RbMgMnCl6 [C2] / r²SCAN+U+rVV10 / Mn magnetic moment 3.79 μB
Y$_{2}$Pt$_{6}$Ga [C2/m] / DFT (r2SCAN) / density of states at the Fermi level 0.47 per eV per atom
TiFe5 [Cmmm] / DFT (r2SCAN) / modulus of rigidity 51 GPa
Rb4As2Se5 [Cm] / r²SCAN+rVV10 shifted to the HSE06 gap / principal refractive index at 589 nm (5° from a) 2.07 / refractive index at 589 nm approximately along c* 2.29 / index of refraction for b-polarized light (589 nm) 2.35
chalcopyrite zinc tin diphosphide, substitutional Mn on the Sn site / r²SCAN with HSE06 band edges / zero-phonon energy for hole capture at a centre of charge -2 0.91 eV / reorganization energy for hole capture by the q = -2 defect 0.08 eV / luminescence band maximum for radiative capture of a hole by the defect with charge -2 0.83 eV / emission linewidth at room temperature for hole capture by the -2 charge state 0.15 eV
FrGdCdSe$_{3}$ [Cmcm] / r²SCAN+rVV10 / V$_{zz}$ at the Fr nucleus 13.5 ×10²¹ V/m² / Fr quadrupolar asymmetry parameter η$_{Q}$ 0.08 / V$_{zz}$ at the Gd nucleus 7.15 ×10²¹ V/m² / Gd quadrupolar asymmetry parameter η$_{Q}$ 0.50 / absolute value of eQV_zz/h at the gadolinium nucleus 220 MHz / highest nuclear quadrupole resonance frequency of gadolinium 114 MHz
LaAuIn [Pnma] / DFT (r2SCAN) / V$_{zz}$ at the La nucleus 2.83 ×10²¹ V/m² / La quadrupolar asymmetry parameter η$_{Q}$ 0.56 / absolute value of eQV_zz/h at the lanthanum nucleus 14.1 MHz / highest nuclear quadrupole resonance frequency of lanthanum 2.92 MHz / V$_{zz}$ at the In nucleus 9.43 ×10²¹ V/m² / In quadrupolar asymmetry parameter η$_{Q}$ 0.11
ZnIn3AsTe4 [P1] / r²SCAN and r²SCAN+rVV10 (remark: signs depend on the cell's orientation) / linear electrooptic coefficient r53 (ionic term) -0.27 pm/V / linear electrooptic coefficient r31 (ionic term) -0.05 pm/V / linear electrooptic coefficient r62 (ionic term) -0.09 pm/V / linear electrooptic coefficient r21 (ionic term) -0.23 pm/V / linear electrooptic coefficient r63 (ionic term) -0.12 pm/V / linear electrooptic coefficient r41 (ionic term) 0.09 pm/V
Imma BaAg$_{2}$(011) on a C2/c Y$_{2}$SiO$_{5}$(10$\bar{1}$) substrate / r²SCAN+rVV10 (remark: this method failed a lab check: work of separation) / work of separation (WoS) 0.797 J/m^2
ScNbPt$_{2}$Sn$_{2}$ [Pmn2$_{1}$] / DFT (r2SCAN) / highest polar longitudinal optical phonon frequency 263 cm⁻¹
BaMg$_{2}$N$_{2}$ [P$\bar{3}$m1] / DFT (r2SCAN) / ρ 4.538 g/cc / average nearest-neighbor distance ⟨d$_{NN}$⟩ 2.334 Å / lattice parameter a 3.674 Å / c lattice constant 6.697 Å / average N-site bond length (4 nearest neighbors) 2.193 Å
TiPtS4 [I41md] / DFT (r2SCAN) / lattice parameter a 7.953 Å / c lattice constant 7.235 Å / ρ 5.388 g/cc / average nearest-neighbor distance ⟨d$_{NN}$⟩ 2.348 Å